First-principles data

Ga6 In1 P7 in Imm2, #44 ((001) biaxial strain, ε = +1.6%) was studied in PBEsol (remark: without LO-TO splitting), where its ω_max(Γ) equals 371 1/cm.
Within r2SCAN, MgHfRh2 in Fm-3m (remark: without LO-TO splitting) is found to have an ω_max(Γ) of 299 1/cm.
Within MACE-MPA-0 (machine-learned potential), AgCu3In3 in I4mm (remark: without LO-TO splitting) is found to have an ω_max(Γ) of 160 1/cm.
Within SevenNet-0 (machine-learned potential), Co1 Fe3 Mn2 in C2/m, #12 (remark: without LO-TO splitting) is found to have an ω_max(Γ) of 259 1/cm.
Within rVV10, S6 Te2 Zr1 in C2/m, #12 (under biaxial strain of -3% in the (001) plane, other dimensions fixed) (remark: without LO-TO splitting) is found to have an ω_max(Γ) of 307 1/cm.
Within LDA, ordered AlP0.5As0.5 in P21/m, #11 (remark: without LO-TO splitting) is found to have an ω_max(Γ) of 426 1/cm.
Within r²SCAN+D3(BJ), fluorine in R-3m, #166 (remark: without LO-TO splitting) is found to have an ω_max(Γ) of 1036 1/cm.
Within PBEsol, Li1 Rh1 Te2 in R-3m, #166 (remark: without LO-TO splitting) is found to have an ω_max(Γ) of 202 1/cm.